Computed values

* MgCu2-type Al2Sc: LDA unit-cell volume 415.7 Å³, number of formula units Z 8, volume per atom 17.32 Å³
* TiRhCoSn in F-43m: PET-OMat-S (machine-learned potential) (remark: not the ground state) unit-cell volume (16 atoms) 243.8 Å³